First-principles data

We ran optB86b-vdW on Ru₂Co in Fmmm and found that its volume of the conventional unit cell is 157.4 Å³ and its number of formula units Z is 4. We ran GGA-PBEsol on Al4Sb3P in P-43m and found that its volume of the conventional unit cell is 214.8 Å³ and its number of formula units Z is 1. We ran r²SCAN on MgHf₄Zr₅ in P4/mmm and found that its volume of the conventional unit cell is 229.5 Å³ and its number of formula units Z is 1. When PtAsF in P3m1 is calculated with rev-vdW-DF2, the volume of the conventional unit cell is 50.18 Å³ and the number of atoms in the cell is 3. We ran GGA-PBEsol on Mg4Sn3GeN8 in P1 and found that its volume of the conventional unit cell is 213.8 Å³ and its number of formula units Z is 1. When Ag₃Au₃O₄ in R3̄m is calculated with SevenNet-l3i5 (machine-learned potential), the volume of the conventional unit cell (hexagonal axes, 30 atoms) is 534.3 Å³. When Al2Te2IBr in Cm is calculated with r2SCAN+rVV10, the volume of the conventional unit cell is 427.8 Å³ and the number of formula units Z is 2. When CaCo₂B₂N in I4/mmm is calculated with GGA-PBEsol, the volume of the conventional unit cell is 121.6 Å³ and the number of formula units Z is 2.